Simulation summary

Calculations on GaGeO3 (Cc, No. 9) (wavelength: 193, thickness: 2000, diameter: 50, bias: 3, gap: HSE06, bands: semilocal) with HSE06, with r2SCAN's spin-orbit correction yield a theoretical bandgap of the photodiode absorber of 2.96 eV.
Calculations on ZnPt2RhO6 (Cmmm, No. 65) with HSE yield a max abs(m) in Rh atomic spheres of 0.25 μ_B.
Calculations on ZnSiAs2 (zinc silicon diarsenide) (R3m, No. 160) (at 600 K) with r²SCAN (remark: metallic, and in good metals electrons carry most of the heat; the lattice part leaves out scattering by electrons, so may be too high) yield a lattice contribution to the thermal conductivity along a within one grain of size 100 nm of 5.2 W m⁻¹ K⁻¹, a b-axis lattice thermal conductivity of a single 100 nm grain of 5.2 W m⁻¹ K⁻¹ and a κL ∥ c (within one 100 nm grain) of 2.9 W m⁻¹ K⁻¹.
With PET-OMat-S (machine-learned potential), we obtain for Hf2CrIn (P4/mmm, No. 123) (+2.4% uniaxial strain along [100], other dimensions held) (remark: without LO-TO splitting) a top zone-centre optical mode of 190 1/cm.
Calculations on a free-standing 2D crystal of PtSnMoS6 (P312, No. 149) (3 layers) with r2SCAN+rVV10 yield a cleavage energy of 0.3 J m-2.
With GGA-PBEsol, we obtain for Y3RhZn2 (P4/mmm, No. 123) a lowest q = 0 optical phonon frequency ν_opt (minus sign if imaginary) of 67.89 1/cm, a ρph(300 K) in the ab plane of 27.38 μΩ·cm, a phonon-induced electrical resistivity in the c direction at 300 K of 60.21 μΩ·cm, a total EPC strength λ of 0.482 and a mean free path le of conduction electrons at 300 K of 4.367 nm.
Calculations on MgAu3 (I4/mmm, No. 139) with r²SCAN yield a principal EFG component Vzz at the Mg site of 0.09 ×10²¹ V/m², an electric field gradient asymmetry η at the magnesium nucleus of 0.00, a magnitude of CQ(Mg) of 0.448 MHz and a highest-frequency Mg NQR line of 0.134 MHz.
Calculations on Cs2YbF5 (C2/m, No. 12) with r²SCAN yield a me* (DOS) of 18 m0, a conduction band effective density of states Nc at 300 K of 1.9e+21 per cm³, a CB1–CB2 separation within the CBM spin channel of 0.00 eV, an energy separation to the opposite-spin conduction band minimum of 4.46 eV, a hole density-of-states effective mass of 24 m0 and an effective density of states in the valence band at 300 K of 2.9e+21 per cm³.
Calculations on hafnium tin carbide MAX phase with r2SCAN with the coupling to phonons yield a linear specific heat coefficient at the r2SCAN level of 5.18 mJ/(mol K²).
With PBEsol+SOC, we obtain for Ti2FeRh (Fm-3m, No. 225) a density of electronic states g(E) within roughly 0.4 eV on either side of the Fermi level of 0.967 states/eV per atom, a highest spin magnetic moment among all atomic sites of 0.748 μ_B and a largest magnitude of the atomic orbital moment μL of 0.009 μ_B.
With r²SCAN, we obtain for La2Mg4NiAu (Amm2) (remark: metallic, and in good metals electrons carry most of the heat) a bulk modulus divided by modulus of rigidity of 2.05, a longitudinal sound velocity vL of 4.01 km/s, a transverse sound velocity of 2.18 km/s, an average sound velocity of 2.43 km/s, a Debye temperature (ΘD) of 253 K and a κ_min of 0.57 W m⁻¹ K⁻¹.
With GGA-PBEsol, we obtain for MgPd5Ga2 (I4/mmm, No. 139) a density of electronic states g(E) within roughly 0.4 eV on either side of the Fermi level of 0.271 states/eV per atom.
Calculations on Ba3FeTa2O9 (C2/m, No. 12) with r2SCAN+U yield an energy separation to the next valence band of the same spin of 1.27 eV.
Calculations on a neutral Si vacancy in Ca2ZnSi2O7 (P-421m, No. 113) (Si-rich) with r²SCAN yield an E_f of 11.8 eV.
Calculations on Mg4In2N (I41/amd) with r²SCAN yield an E_f of -0.4 eV per atom.
With r2SCAN+rVV10, we obtain for C4H12Cl9NW3 (P-3m1, No. 164) a volume per atom of 14 Å3/atom.